Tl3ScP2O8 [P-3m1, trigonal] by DFT-r2SCAN → thallium 6s occupation number per atom 1.8, normalized first moment of the occupied Tl 6s projected density of states about the VBM -2.59 eV, thallium 6p occupation number per atom 0.6, normalized first moment of the occupied Tl 6p projected density of states about the VBM -3.16 eV, scandium 3d occupation number per atom 1.2, normalized first moment of the occupied Sc 3d projected density of states about the VBM -3.62 eV